DFT results

Calculations on Ti3CN2 (I4/mmm) with PET-MAD-S 1.6 (machine-learned potential) yield a unit-cell volume of 117.4 Å³ and a number of formula units Z of 2.
Calculations on Mg2HgSSe2 (P3m1) with DFT-LDA yield a unit-cell volume of 150.1 Å³ and a number of formula units Z of 1.
Calculations on Nb2ZrH6 (Immm) with r2SCAN+rVV10 yield a unit-cell volume of 147.8 Å³ and a number of atoms in the cell of 18.
Calculations on ZrV3O8 (P-4m2) with GGA-PBE yield a unit-cell volume of 143.0 Å³ and a number of atoms in the cell of 12.
With GGA-PBEsol, we obtain for GaAl3P2Sb2 (C2) a unit-cell volume of 388.1 Å³ and a number of formula units Z of 2.
With r2SCAN meta-GGA, we obtain for VCa3N3 (Cmcm) a unit-cell volume of 443.1 Å³, a number of atoms in the cell of 28 and a volume per atom of 15.82 Å³.
Calculations on AlIrY (P-62m) with HSEsol yield a unit-cell volume (9 atoms) of 167.5 Å³ and a volume per atom of 18.61 Å³.
Calculations on KTaAs2O8 (P-3m1) with r2SCAN meta-GGA yield a unit-cell volume (12 atoms) of 187.4 Å³.